Computed values

cubic GaP(110)/cubic Ca₃SnO(110) interface by r2SCAN+rVV10 -> W_sep 1.12 J m⁻², d_min (film–substrate) 2.73 Å, interface dipole potential step ΔV 2.10 eV
cubic YZn(100)/cubic BaS(100) interface by r2SCAN+rVV10 (remark: this method failed a lab check: work of separation) -> W_sep 0.918 J m⁻²